DFT results

MACE-MPA-0 (machine-learned potential) predicts that rhombohedral Lu2O3 (lutetium oxide) [#167] has a volume of the unit cell (hexagonal axes) of 407.5 Å³, a number of formula units Z of 6 and a volume per atom of 13.58 Å³.

DFT-LDA gives rhombohedral germanium selenide a cell volume (hexagonal axes) of 127.6 Å³, a number of formula units Z of 3 and a volume per atom of 21.26 Å³.

r2SCAN meta-GGA predicts that orthorhombic W2Ta5Hf2N10 [#25] has a volume of the conventional unit cell of 227.6 Å³ and a number of atoms in the cell of 19.

PET-OMAD-S+D3(BJ) (machine-learned potential) predicts that orthorhombic SiS2 [Ibam] has a volume of the conventional unit cell (12 atoms) of 266.1 Å³.